Simulation summary

Sc4Zn3CdSn4 in Imm2
functional: PET-MAD-S 1.6 (machine-learned potential)
volume of the unit cell (24 atoms): 485.7 Å³

LiCu3SiTe4 in P2221
functional: HSEsol
unit-cell volume (18 atoms): 418.7 Å³

Pd6MnO8 in Fm-3m
functional: PET-OMat-S (machine-learned potential)
cell volume V (60 atoms): 724.8 Å³

ordered GeS1.5Se0.5 in P1
functional: r2SCAN+D3(BJ)
unit cell volume (6 atoms): 160.6 Å³

HfZr2N3 in I4/mmm
functional: optB86b-vdW
cell volume (12 atoms): 142.1 Å³
volume per atom: 11.84 Å³

BiSeCl in Pnma
functional: r2SCAN
cell volume V (12 atoms): 354.0 Å³

CuAuAg4 in C2/m
functional: SOGGA
unit cell volume: 187.8 Å³
number of atoms in the cell: 12

rock-salt HfN
functional: LDA
cell volume V (Z = 4): 89.03 Å³

Hg3S2F2 in I213
functional: r2SCAN
unit cell volume (28 atoms): 548.2 Å³
volume per atom: 19.58 Å³

Mn2PdPt in I4/mmm
functional: r2SCAN
unit cell volume (Z = 2): 117.5 Å³

hexagonal ZnS
functional: PET-OMAD-S (machine-learned potential)
unit-cell volume (Z = 2): 76.91 Å³

Sc7As3 in P63mc
functional: r2SCAN
volume of the unit cell (Z = 2): 419.6 Å³

scheelite-type HfSiO4 in I41/a
functional: PBE
unit cell volume: 238.8 Å³
number of formula units Z: 4

Sc3InO in Pm-3m
functional: MS1
volume of the conventional unit cell: 88.88 Å³
number of atoms in the cell: 5

NaZrRuH6 in F-43m
functional: r2SCAN
unit cell volume: 308.5 Å³
number of atoms in the cell: 36

HfSi3C2Ge2 in Pm
functional: r2SCAN
unit cell volume: 131.4 Å³
number of formula units Z: 1

CaNi2Zn9 in I41/amd
functional: r2SCAN
volume of the conventional unit cell (48 atoms): 708.0 Å³

ordered W0.5Mo0.5 in Cmmm
functional: PBE
conventional cell volume (12 atoms): 191.7 Å³

CaLaAu2 in Fm-3m
functional: mBEEF
unit-cell volume: 403.0 Å³
number of atoms in the cell: 16

CuWF8 in P-1
functional: r2SCAN+rVV10
volume of the unit cell (20 atoms): 262.4 Å³

P2O2Se in I4/mmm
functional: MS0
cell volume (Z = 2): 125.6 Å³

Ba2MgIn2P4 in C2/m
functional: r2SCAN+rVV10
volume of the unit cell (Z = 2): 460.4 Å³
volume per atom: 25.58 Å³

LiCuAl2Se4 in I-42m
functional: PET-OMat-S (machine-learned potential)
conventional cell volume (Z = 2): 361.8 Å³

BeTa4Se4S4 in F-43m
functional: r2SCAN+rVV10
volume of the conventional unit cell (Z = 4): 994.8 Å³
volume per atom: 19.13 Å³